{"compound": "LaSnN", "space_group": "P4/nmm, no. 129", "method": "DFT-PBEsol", "DOS near E_F (about ±0.2 eV) [states/eV per atom]": 0.878, "elastic tensor component C11 [GPa]": 51.76, "elastic tensor component C12 [GPa]": 52.94, "elastic tensor component C13 [GPa]": 18.61, "elastic tensor component C33 [GPa]": 46.20, "elastic tensor component C44 [GPa]": 4.03}
{"compound": "WNi5Al4", "space_group": "P4/mmm, no. 123", "system": "under biaxial strain of -3% in the (001) plane", "method": "v2-sregTM", "DOS near E_F (about ±0.2 eV) [states/eV per atom]": 0.584}
{"compound": "Sr2Zn4GaSnGe2", "space_group": "Amm2, no. 38", "method": "DFT-PBEsol", "DOS near E_F (about ±0.2 eV) [states/eV per atom]": 0.202}
{"compound": "LuMn2Sn2", "space_group": "I4/mmm, no. 139", "method": "LAK", "remark": "not the ground state", "DOS near E_F (about ±0.2 eV) [states/eV per atom]": 0.466, "spin polarization near the Fermi level [%]": -57.05, "highest spin magnetic moment among all atomic sites [μB]": 3.964}
{"compound": "TaMoAuAl5", "space_group": "Pmm2, no. 25", "system": "under biaxial strain of -0.5% in the (100) plane", "method": "vdW-DF-cx", "DOS near E_F (about ±0.2 eV) [states/eV per atom]": 0.315}
{"compound": "Ti6PtIn", "space_group": "Pm-3, no. 200", "system": "pressurized to 3 GPa", "method": "optB88-vdW", "DOS near E_F (about ±0.2 eV) [states/eV per atom]": 1.244}
{"compound": "Co3AsTe4", "space_group": "I-42m, no. 121", "method": "DFT-PBEsol", "DOS near E_F (about ±0.2 eV) [states/eV per atom]": 0.932, "spin polarization near the Fermi level [%]": -4.20, "highest spin magnetic moment among all atomic sites [μB]": 0.563}
{"compound": "ZrPd7As2", "space_group": "I4/mmm, no. 139", "system": "(100) slab, t_film = 6.1 Å", "method": "DFT-r2SCAN", "DOS near E_F (about ±0.2 eV) [states/eV per atom]": 0.585}
{"compound": "Sc3SeP2", "space_group": "Immm, no. 71", "method": "HISS+SOC", "DOS near E_F (about ±0.2 eV) [states/eV per atom]": 0.224}
{"compound": "Sn3S3Se2Te", "space_group": "P3m1, no. 156", "system": "+1.6% biaxial strain parallel to (0001), zero out-of-plane strain", "method": "r²SCAN+D3(BJ)", "remark": "doubtful: the average over energy may be far from the value at the Fermi level itself, and can even change the other way", "DOS near E_F (about ±0.2 eV) [states/eV per atom]": 0.125}
{"compound": "L12 TiPd3", "system": "+3% uniaxial strain parallel to [111]", "method": "LAK", "remark": "doubtful: the average over energy may be far from the value at the Fermi level itself, and can even change the other way", "DOS near E_F (about ±0.2 eV) [states/eV per atom]": 0.658, "⟨v_F⟩ [10⁵ m/s]": 2.030}
{"compound": "MgMoRh2", "space_group": "P4/mmm, no. 123", "method": "BLYP", "DOS near E_F (about ±0.2 eV) [states/eV per atom]": 0.780}
{"compound": "BaRh2Sb2", "space_group": "I4/mmm, no. 139", "method": "r²SCAN+rVV10", "DOS near E_F (about ±0.2 eV) [states/eV per atom]": 0.811}
{"compound": "Ni3AgSn2Sb", "space_group": "Cm, no. 8", "method": "DFT-r2SCAN", "DOS near E_F (about ±0.2 eV) [states/eV per atom]": 0.430}
{"compound": "LaCoSi", "space_group": "I41md", "system": "on the lattice of LaPdSi", "method": "MS1", "DOS near E_F (about ±0.2 eV) [states/eV per atom]": 0.996}
{"compound": "CaMgIn", "space_group": "P4/nmm, no. 129", "system": "pressurized to 2 GPa", "method": "DFT-r2SCAN", "DOS near E_F (about ±0.2 eV) [states/eV per atom]": 0.387}